Calculated properties

Crystal  Symmetry  Functional  Result
ScCoC₂ (scandium cobalt carbide)  P4/nmm  r2SCAN  incompressibility 216 GPa
MnWCl₇ (manganese tungsten chloride)  C2/m  r²SCAN+rVV10  mass per unit volume 3.66 g/cm³; signed distance to the hull of all other phases (positive above) 21 meV atom⁻¹; atomization energy per atom 3.62 eV/atom